Computed values

| compound | space group | functional | unit cell volume (Z = 1) [Å³] | volume per atom [Å³] |
|---|---|---|---|---|
| BiNbTe4 | P-6m2 | PBE+D3(BJ) | 166.7 | 27.78 |